Ti3Pb (Cmcm) | HSE06 hybrid DFT | lowest zone-center optical phonon frequency (negative if imaginary) 61.44 cm^-1
GaCrS3 (Pnma), at 600 K | r2SCAN meta-GGA | frequency below which phonons contribute 50% of κL 53 cm^-1 | frequency below which phonons contribute 90% of κL 131 cm^-1